DFT results

According to r2SCAN+rVV10, tetragonal LiAgAl2Te4 (I-4, #82) has a volume of the conventional unit cell of 477.9 Å³ and a number of atoms in the cell of 16.